Calculated properties

Within LAK, MgZnGe2As4 [I-4] is found to have an orientationally averaged effective hole mass (harmonic average) of 0.160 m_0 and a mixing energy relative to MgGeAs2 and ZnGeAs2 in the I-42d structure of 7.756 meV/atom.
Ca2Ta2VO8 [C2/c] was studied in r2SCAN+U, where its theoretical E_g^dir equals 1.91 eV and its theoretical E_gap with SO coupling equals 1.86 eV.
Within r2SCAN, Sc substituting for Ti in TiRuPtAl [P4mm] (1 in 8) is found to have an energy of substitution of -0.40 eV.
Within r2SCAN, NaTl [Cmcm] is found to have a density of states at the Fermi level with spin-orbit coupling of 0.43 per eV per atom.
Sr4Mg3Pd2 [C2/m] was studied in r2SCAN, where its interband imaginary permittivity ε″ at 3 eV equals 4.3 and its interband imaginary permittivity ε″ at 5 eV equals 2.3.
Within PBEsol, YBS3 [C2/m] (+2.25% biaxial strain in the (001) plane, other dimensions held) is found to have a theoretical bandgap of 1.23 eV.
A neutral missing oxygen atom in Ca2V3O8 [C2/m] (O-rich chemical potentials, position 4i, (x, y, z) = (0.4, 0, 0.55)) was studied in r2SCAN+U, where its change in total magnetic moment equals 2 μ_B.
Within r2SCAN+rVV10, ZnSnP2(101) deposited on ZnSnAs2(101), lattice match 3 is found to have a work of separation (WoS) of 1.71 J/m^2, a minimum atom–atom separation across the interface of 2.37 Å and an interfacial dipole of 0.11 eV.
Pt3AlO8 [R-3m] was studied in r2SCAN+rVV10, where its density of states at the Fermi level with spin-orbit coupling equals 0.41 per eV per atom and its cohesion energy calculated with SO coupling equals 4.68 eV per atom.
SnSTe [P3m1] was studied in rVV10, where its heat of formation equals -0.21 eV per atom.
Within r2SCAN, Pt5Ge [C2/m] is found to have a Pt–Ge nearest-neighbor distance of 2.49 Å.
Within r2SCAN, YCu [Cmcm] is found to have an unscreened plasma frequency of 3.69 eV, an RMS Fermi velocity of 3.61 ×10⁵ m/s, a figure of merit ρ_0λ of 14.3 ×10⁻¹⁶ Ω m², a lowest plasma frequency ω_p of 3.30 eV, a plasma frequency along the direction where it is highest of 3.99 eV and a product of bulk resistivity and mean free path (ρ_0λ) along the optimal axis of 11.9 ×10⁻¹⁶ Ω m².